HfS2 in I41/amd
functional: PET-MAD-S 1.6 (machine-learned potential)
cell volume (12 atoms): 281.7 Å³
volume per atom: 23.48 Å³

silver(I) perrhenate in I4$_{1}$/a
functional: r2SCAN+rVV10
cell volume: 323.0 Å³
number of atoms in the cell: 24

Sc2Ti2PN3 in P63/mmc
functional: GGA-PBEsol
cell volume: 183.0 Å³
number of atoms in the cell: 16

mercury indium selenide in C2
functional: GGA-PBEsol
cell volume: 395.8 Å³
number of atoms in the cell: 14

Sc$_{2}$TiO$_{5}$ in Cmc2$_{1}$
functional: r²SCAN
cell volume: 398.7 Å³
number of formula units Z: 4

Ti$_{3}$Pt$_{2}$Si in P4/mmm
functional: LDA
cell volume: 86.08 Å³
number of atoms in the cell: 6

Mn2Au3Si in P4/nmm
functional: r²SCAN
cell volume: 193.0 Å³
number of formula units Z: 2

SrSc$_{2}$Te$_{4}$ in P2/m
functional: HSE06
cell volume: 235.9 Å³
number of formula units Z: 1

LuSc$_{3}$Se$_{4}$ in Pm-3m
functional: r²SCAN
cell volume (Z = 1): 167.0 Å³
volume per atom: 20.87 Å³

GeSi5 in C2
functional: r2SCAN+rVV10
cell volume (Z = 2): 265.7 Å³
volume per atom: 22.14 Å³

TiMn$_{2}$In in P4/mmm
functional: WC
remark: doubtful
cell volume (4 atoms): 57.56 Å³
volume per atom: 14.39 Å³

Cs$_{4}$BiTaCl$_{12}$ in R-3m
functional: WC
cell volume (hexagonal axes): 1608 Å³
number of atoms in the cell: 54

Ga$_{3}$AsS$_{2}$ in Immm
functional: GGA-PBEsol
cell volume (12 atoms): 212.6 Å³

Mg2InN in R-3m
functional: r2SCAN+SOC
cell volume (hexagonal axes, 12 atoms): 203.2 Å³

In$_{2}$Ga$_{3}$AsN$_{6}$ in P3m1
functional: GFN1-xTB (tight binding)
cell volume (Z = 1): 177.6 Å³

CoMgCr$_{4}$O$_{8}$ in F-43m
functional: PET-OMat-S (machine-learned potential)
remark: not the ground state
cell volume: 611.0 Å³
number of atoms in the cell: 56

Tm$_{6}$RuZn$_{5}$ in Cmmm
functional: r²SCAN
cell volume: 497.3 Å³
number of formula units Z: 2

NaH in Fm-3m
functional: r2SCAN+D3(BJ)-ATM
cell volume: 107.3 Å³
number of atoms in the cell: 8
volume per atom: 13.41 Å³

Sr$_{2}$MnSbO$_{6}$ in I4/m
functional: GGA-PBE
cell volume: 257.2 Å³
number of formula units Z: 2

Au$_{10}$Ga$_{2}$Al$_{33}$N$_{35}$ in P3m1
functional: r²SCAN
cell volume: 913.6 Å³
number of formula units Z: 1
volume per atom: 11.42 Å³

Sc2Sn2O7 in Fd-3m
functional: PET-OMat-S (machine-learned potential)
cell volume: 1067 Å³
number of atoms in the cell: 88

WMoMnB2 in Cmmm
functional: GGA-PBEsol
cell volume: 207.6 Å³
number of formula units Z: 4

TiMnCoPt in Pmmm
functional: r²SCAN
cell volume: 55.68 Å³
number of atoms in the cell: 4
volume per atom: 13.92 Å³

Ag$_{4}$In$_{3}$ in I4/mmm
functional: SOGGA11
cell volume: 302.0 Å³
number of formula units Z: 2
volume per atom: 21.57 Å³

Cs$_{2}$ZnO$_{2}$ in Ibam
functional: HSEsol
cell volume (20 atoms): 434.4 Å³

Mg3GaO in Pm-3m
functional: GGA-PBEsol
cell volume (5 atoms): 76.38 Å³

BaLaBS$_{4}$ in C2/m
functional: SevenNet-0 (machine-learned potential)
cell volume: 694.9 Å³
number of atoms in the cell: 28

BaZnTiSe4 in P4/nbm
functional: r²SCAN
cell volume: 417.8 Å³
number of atoms in the cell: 14
volume per atom: 29.84 Å³

Xe in P63/mmc
functional: r2SCAN+D3(BJ)
cell volume (2 atoms): 122.5 Å³

MgBe$_{2}$P$_{2}$ in P-3m1
functional: r2SCAN+rVV10
cell volume (5 atoms): 71.00 Å³

NaCrCl$_{2}$ in P2/c
functional: r2SCAN+rVV10
cell volume: 198.9 Å³
number of formula units Z: 2
volume per atom: 24.86 Å³

kotulskite (PdTe) in P63/mmc
functional: r²SCAN
cell volume (Z = 2): 87.04 Å³